We ran PET-OMAD-S (machine-learned potential) on CuTaNbSb₃ in I2₁2₁2₁ and found that its volume of the unit cell (Z = 4) is 462.2 Å³.
We ran GGA-PBEsol on Hg₃Zn₂CdS₃Se₃ in Cm and found that its volume of the unit cell is 594.9 Å³ and its number of atoms in the cell is 24.
When Mo₂Ir₃Pt₃ in Pm is calculated with MACE-MPA-0 (machine-learned potential), the volume of the unit cell (8 atoms) is 118.6 Å³.
When SnHfGe₂O₇ in C2 is calculated with MACE-MPA-0 (machine-learned potential), the volume of the unit cell (22 atoms) is 308.7 Å³ and the volume per atom is 14.03 Å³.
We ran GGA-PBE on Nd6RuFe6In16 in I4/mmm and found that its volume of the unit cell (Z = 2) is 1300 Å³.
We ran MACE-MPA-0 (machine-learned potential) on AlScO₃ in Pm3̄m and found that its volume of the unit cell is 47.93 Å³ and its number of atoms in the cell is 5.
We ran HSE on CaMg2H6 in P4/mmm and found that its volume of the unit cell (9 atoms) is 106.2 Å³.
We ran MACE-MPA-0 (machine-learned potential) on Nb₃Mo₂WB₆ in C2 and found that its volume of the unit cell is 262.9 Å³ and its number of atoms in the cell is 24.